{"compound": "HgZn2Se3", "space_group": "Cc", "method": "r2SCAN+rVV10", "C_v(50 K) [J/(mol K)]": 59.4, "C_v(100 K) [J/(mol K)]": 105.6, "C_v(200 K) [J/(mol K)]": 135.6, "C_v(298 K) [J/(mol K)]": 142.8, "C_v(600 K) [J/(mol K)]": 148.2, "C_v(1000 K) [J/(mol K)]": 148.8}
{"compound": "NdKGeS4", "space_group": "P21, no. 4", "method": "r2SCAN+rVV10", "C_v(50 K) [J/(mol K)]": 52.5, "C_v(100 K) [J/(mol K)]": 102.2, "C_v(200 K) [J/(mol K)]": 144.9, "C_v(298 K) [J/(mol K)]": 159.6, "C_v(600 K) [J/(mol K)]": 170.8, "C_v(1000 K) [J/(mol K)]": 172.9}
{"compound": "CrAl2InS6", "space_group": "C2/c, no. 15", "method": "r²SCAN", "C_v(50 K) [J/(mol K)]": 43, "C_v(100 K) [J/(mol K)]": 110, "C_v(200 K) [J/(mol K)]": 187, "C_v(298 K) [J/(mol K)]": 216, "C_v(600 K) [J/(mol K)]": 240, "C_v(1000 K) [J/(mol K)]": 246}
{"compound": "PtGe2Te2S2", "space_group": "C2/m, no. 12", "method": "r2SCAN+rVV10", "C_v(50 K) [J/(mol K)]": 53.2, "C_v(100 K) [J/(mol K)]": 110.6, "C_v(200 K) [J/(mol K)]": 151.9, "C_v(298 K) [J/(mol K)]": 163.8, "C_v(600 K) [J/(mol K)]": 171.5, "C_v(1000 K) [J/(mol K)]": 173.6}